Calculated properties

With DFT (r2SCAN), we obtain for AuInSe₂ in I4̄2m, no. 121 a unit cell volume of 462.9 Å³ and a number of atoms in the cell of 16.

Calculations on CeIrAl in Pnma, no. 62 with DFT (r2SCAN) yield a conventional cell volume (12 atoms) of 236.4 Å³.

Calculations on CuCNS in P6₃mc, no. 186 with DFT-PBEsol yield a cell volume V of 133.2 Å³ and a number of atoms in the cell of 8.

Calculations on Nb₂W₃Mo₄ in P3̄m1, no. 164 with PET-MAD-S 1.6 (machine-learned potential) yield a cell volume of 146.2 Å³ and a number of formula units Z of 1.

Calculations on Ca2Tl3Al in Cm with DFT (r2SCAN) yield a unit-cell volume (12 atoms) of 325.3 Å³.

Calculations on K₆Co₂O₅ in P4₂/mnm, no. 136 with r²SCAN+rVV10 yield a volume of the unit cell (Z = 2) of 497.1 Å³.

Calculations on Co5PdNi2 in R3m with SevenNet-l3i5 (machine-learned potential) yield a unit cell volume (hexagonal axes) of 278.0 Å³, a number of atoms in the cell of 24 and a volume per atom of 11.58 Å³.

Calculations on PtZn in Pmmn, no. 59 with r²SCAN+SOC yield a unit cell volume (Z = 2) of 57.94 Å³ and a volume per atom of 14.49 Å³.

Calculations on Zr4NiCo in I422 with DFT-PBEsol yield a conventional cell volume of 211.3 Å³, a number of formula units Z of 2 and a volume per atom of 17.61 Å³.

Calculations on Cr₄AgZnTe₄Se₄ in Imm2, no. 44 with DFT (r2SCAN) yield a cell volume of 669.2 Å³ and a number of formula units Z of 2.

Calculations on Ta3Nb in Fm-3m with DFT-PBE yield a volume of the conventional unit cell of 291.7 Å³ and a number of formula units Z of 4.

With PET-OMAD-S (machine-learned potential), we obtain for WZ GaAs a unit-cell volume (Z = 2) of 90.84 Å³ and a volume per atom of 22.71 Å³.

Calculations on Bi2SbTe4 in Imma with DFT-PBEsol yield a cell volume of 955.6 Å³ and a number of formula units Z of 4.

With hybrid DFT (HSE06), we obtain for Sr₂AsI in R3̄m, no. 166 a conventional cell volume (hexagonal axes) of 435.8 Å³ and a number of formula units Z of 3.

With DFT (r2SCAN), we obtain for α-BaZn₂As₂ a conventional cell volume of 463.4 Å³ and a number of formula units Z of 4.

With DFT (r2SCAN), we obtain for FeNi₉Ga₂ in P4/mmm, no. 123 a volume of the unit cell (12 atoms) of 132.1 Å³.

Calculations on La2NiO2 in I4/mmm with HSE12 yield a unit-cell volume (Z = 2) of 173.5 Å³.

Calculations on Na₃AlF₆ in R3̄, no. 148 with DFT (r2SCAN) yield a unit cell volume (hexagonal axes, Z = 3) of 354.6 Å³ and a volume per atom of 11.82 Å³.

Calculations on Cu₂ZnGeS₄ in Fmm2, no. 42 with MACE-MPA-0 (machine-learned potential) yield a unit cell volume of 612.0 Å³ and a number of atoms in the cell of 32.

Calculations on Ti₆TaSn₃ in P2₁/m, no. 11 with DFT (r2SCAN) yield a cell volume V of 366.8 Å³ and a number of formula units Z of 2.

Calculations on TaRuCo₂ in P4/mmm, no. 123 with DFT (LDA) yield a volume of the unit cell of 48.92 Å³, a number of formula units Z of 1 and a volume per atom of 12.23 Å³.

With DFT (r2SCAN), we obtain for WAl₅ in P6₃22, no. 182 a unit-cell volume of 181.3 Å³, a number of formula units Z of 2 and a volume per atom of 15.11 Å³.

Calculations on Zr₅W in C2/m, no. 12 with BEEF-vdW yield a cell volume of 262.8 Å³, a number of formula units Z of 2 and a volume per atom of 21.90 Å³.

Calculations on CrPtNi6 in P4/mmm with DFT-PBEsol yield a unit-cell volume of 88.57 Å³ and a number of formula units Z of 1.

With PBE+U, we obtain for EuCu₅In in R3̄m, no. 166 a unit cell volume (hexagonal axes, 42 atoms) of 702.7 Å³.

With SCAN, we obtain for ScGa₃C in Pm3̄m, no. 221 a unit cell volume of 80.73 Å³ and a number of atoms in the cell of 5.

Calculations on LuCoGeSi in Cmcm with DFT (r2SCAN) yield a unit-cell volume (16 atoms) of 257.1 Å³.

Calculations on AlWCN in P3m1, no. 156 with DFT-PBE yield a cell volume V (Z = 1) of 48.02 Å³ and a volume per atom of 12.00 Å³.

With DFT (r2SCAN), we obtain for Zr₂WSn in F4̄3m, no. 216 a unit cell volume (16 atoms) of 315.4 Å³.

With r²SCAN+D3(BJ)-ATM, we obtain for VZn₃ in Pm3̄m, no. 221 a unit-cell volume (4 atoms) of 53.37 Å³.

With DFT (r2SCAN), we obtain for Ca₂Cd₃GeP₂ in P6₃/mmc, no. 194 a cell volume of 372.0 Å³ and a number of formula units Z of 2.

Calculations on HfSiC₂ in R3m, no. 160 with DFT-PBE yield a unit cell volume (hexagonal axes, Z = 3) of 159.3 Å³.